First-principles data

HSE06 gives Li5Cu4V3S12 (lithium copper vanadium sulfide) [P222] a unit cell volume (Z = 1) of 561.4 Å³.
PET-MAD-S 1.6 (machine-learned potential) predicts that PdAu2Ag2Sb [P-4m2] has a unit cell volume of 126.7 Å³ and a number of atoms in the cell of 6.
r2SCAN+rVV10 gives Cs4SrSn3Te9 [R3] a unit cell volume (hexagonal axes) of 2159 Å³ and a number of atoms in the cell of 51.
PBEsol predicts that Ti2TaRe [Fm-3m] has a unit cell volume (Z = 4) of 250.2 Å³.
WC predicts that the Ti-In-Ga compound Ti2InGa [P4/mmm] has a unit cell volume (4 atoms) of 67.93 Å³.
PBEsol predicts that CuNi3S4 (copper nickel sulfide) [P-43m] has a unit cell volume of 124.1 Å³ and a number of formula units Z of 1.
r2SCAN+rVV10 predicts that KAgClF [P63mc] has a unit cell volume of 178.4 Å³ and a number of formula units Z of 2.
PBEsol gives HfSnSe4 (hafnium tin selenide) [Imma] a unit cell volume (Z = 4) of 617.0 Å³.
BLYP predicts that LuTaO4 (lutetium tantalum oxide) [P2/c] has a unit cell volume (12 atoms) of 157.4 Å³.
SevenNet-l3i5+D3(BJ) (machine-learned potential) predicts that Li2CdGeSe4 [I-42m] has a unit cell volume of 383.0 Å³, a number of atoms in the cell of 16 and a volume per atom of 23.94 Å³.
LDA gives the Ir-Pt compound IrPt [R-3m] a unit cell volume (hexagonal axes, 6 atoms) of 86.40 Å³.
PBEsol predicts that LaVO3 (lanthanum vanadium oxide) [Pm-3m] (remark: not the ground state) has a unit cell volume of 56.66 Å³, a number of formula units Z of 1 and a volume per atom of 11.33 Å³.
MACE-MPA-0 (machine-learned potential) predicts that FePt [R-3m] has a unit cell volume (hexagonal axes) of 85.18 Å³ and a number of formula units Z of 3.
r2SCAN+D3(BJ)-ATM predicts that SrCaSb2N2 [Pm] has a unit cell volume of 132.9 Å³, a number of formula units Z of 1 and a volume per atom of 22.15 Å³.
r²SCAN gives NaAuGe (sodium gold germanide) [Imm2] a unit cell volume (12 atoms) of 241.4 Å³ and a volume per atom of 20.12 Å³.
r²SCAN predicts that Sr2WMoO6 [Fm-3m] has a unit cell volume (40 atoms) of 513.1 Å³ and a volume per atom of 12.83 Å³.
PBE gives the Cr-Rh compound CrRh [P4/mmm] a unit cell volume (2 atoms) of 26.56 Å³.
r²SCAN gives LiGa2PN4 [I-4] a unit cell volume of 162.2 Å³, a number of atoms in the cell of 16 and a volume per atom of 10.14 Å³.
PET-MAD-S 1.6 (machine-learned potential) gives InTl3C3 (indium thallium carbide) [P-6m2] a unit cell volume of 140.0 Å³, a number of atoms in the cell of 7 and a volume per atom of 20.00 Å³.
r²SCAN predicts that SrMgSnS4 (strontium magnesium tin sulfide) [I-4] has a unit cell volume (14 atoms) of 363.0 Å³.
r²SCAN predicts that ThCrB4 [Pbam] has a unit cell volume of 258.0 Å³, a number of atoms in the cell of 24 and a volume per atom of 10.75 Å³.
BEEF-vdW gives cubic perovskite RbCoF3 a unit cell volume (Z = 1) of 76.00 Å³.
PET-MAD-S 1.6 (machine-learned potential) gives Hg2AsBr [R3m] a unit cell volume (hexagonal axes, Z = 3) of 382.7 Å³ and a volume per atom of 31.89 Å³.
LDA gives MgCd3Se2S2 [Cmm2] a unit cell volume (16 atoms) of 398.8 Å³ and a volume per atom of 24.93 Å³.